First-principles data

Compound; Space group; Theory; Result
Ba3RuO6; P2_1/c, monoclinic; r²SCAN; "unit cell volume (Z = 2) 333.8 Å³; volume per atom 16.69 Å³"
Au5Cu4Ge; P4/mmm, tetragonal; PET-OMat-S (machine-learned potential); "unit cell volume (Z = 1) 156.3 Å³; volume per atom 15.63 Å³"
Th2N2Se; P-3m1, trigonal; HSE06; unit cell volume (5 atoms) 100.5 Å³
FePd3Ni3Al; P-4m2, tetragonal; PBEsol; unit cell volume (8 atoms) 100.4 Å³